Q: What does r2SCAN+rVV10 give for CdHgTeS (R3m, No. 160)?
A: The nearest-neighbour Hg–S distance is 2.55 Å, the nearest-neighbour Cd–S distance is 2.61 Å and the nearest-neighbour Hg–Te distance is 2.77 Å.

Q: What does hybrid DFT (HSE06) give for Mo4Ru6CoNi (Cm) (+1.5% uniaxial strain along [001])?
A: The electronic DOS in a window of about ±0.4 eV centered on the Fermi energy is 0.734 states/eV per atom.

Q: What does DFT (r2SCAN) give for CaGeF (R$\bar{3}$m, No. 166) (calculated at 600 K)?
A: The κ$_L$ is 2.1 W/m-K, the lattice thermal conductivity κ$_l$ in the absence of isotopic disorder is 2.1 W/m-K, the lattice thermal conductivity κ$_L$ for 100 nm grains is 1.7 W/m-K, the lattice thermal diffusivity (D$_{lat}$) is 0.93 mm²/s, the constant-volume heat capacity is 2.21 MJ/(m³ K) and the C$_v$-weighted anharmonic phonon linewidth as % of frequency is 7.9.

Q: What does DFT (r2SCAN) give for the (10$\bar{1}$1) surface plane of ScGaB$_2$O$_6$ (R$\bar{3}$, No. 148) (top layer half a layer of Ga, then O)?
A: The Δz of surface Ga (positive away from the slab center) is -0.29 Å.

Task: estimate the r2SCAN + SOC result for Li2HgPdF8 (Cmmm).
Answer: valence-band spin splitting 0.00 meV, linear spin-splitting coefficient for holes 0.00 eV Å, CB spin splitting 0.00 meV and spin-splitting parameter α of the conduction band 0.00 eV Å

Task: estimate the r2SCAN+rVV10 result for GaY$_5$Te$_5$ (C2/m, No. 12).
Answer: DOS-weighted average of E − E$_F$ over occupied Te 5s states -11.57 eV, n(Te 5p) per atom summed over filled states 4.6 and DOS-weighted average of E − E$_F$ over occupied Te 5p states -3.17 eV

Q: What does hybrid DFT (HSE06) give for La$_\text{Sn}$ in amorphous zinc-tin-oxygen (20 at.% Zn, 20 at.% Sn and 60 at.% O) (remark: this method missed its lab check; a learned potential made the glass; only 2 of 6 sites gave a value)?
A: The standard deviation over sites of the vertical charge transition level above the VBM, charge -1 to 0 is 0.10 eV.

Q: What does r2SCAN + SOC give for LaOSe (Cmce, No. 64) (remark: The undoped crystal's own electrons and holes change the coefficient by 10 μV/K or more up to 10¹⁹ per cm³ at 900 K, and the second set's often at heavier doping and lower temperature too. Those values hang on the gap, and on giving electrons and holes the same relaxation time. r2SCAN usually makes a gap too narrow. HSE06 gives these bands a gap of 1.38 eV)?
A: The undoped electrical conductivity over relaxation time at 600 K is 0.0041 ×10¹⁸ per Ω m s and the undoped electrical conductivity over relaxation time at 900 K is 0.12 ×10¹⁸ per Ω m s.

Q: What does hybrid DFT (HSE06) give for Bi$_2$SrO$_4$ (R$\bar{3}$m, No. 166)?
A: The calculated E$_g$ (direct) is 3.632 eV.

Task: estimate the r2SCAN+rVV10 result for C$_6$H$_4$S$_4$ (P2$_1$/c, No. 14) (under an applied pressure of 4.5 GPa).
Answer: electron effective mass m* 0.99 mₑ

Task: estimate the r2SCAN+rVV10 result for AgTiPS5 (P-1).
Answer: electron effective mass at 2° from the a axis 0.98 mₑ and effective mass of electrons (12° from the normal to the a–c plane) 4.9 mₑ

Q: What does DFT (r2SCAN) give for zirconium monosulfide (ZrS) (P4/nmm, No. 129)?
A: The mass density is 5.68 g/cm3.